First-principles data

Calculations on ZrPdGe (Pnma, orthorhombic) with PET-OMAD-S (machine-learned potential) yield a cell volume (12 atoms) of 200.7 Å³ and a volume per atom of 16.72 Å³. With r²SCAN, we obtain for MnFe$_2$NiAl$_4$ (R$\bar{3}$m, rhombohedral) a cell volume (hexagonal axes, 24 atoms) of 300.5 Å³.